Simulation summary

Compound	Space group	Theory	Energy above the ground-state hull [meV atom⁻¹]	Atomisation energy per atom [eV/atom]	Crystallographic density Dx [g/cc]
C9H18CoN3OS2	P-1, triclinic	r2SCAN+rVV10	215	4.24	1.74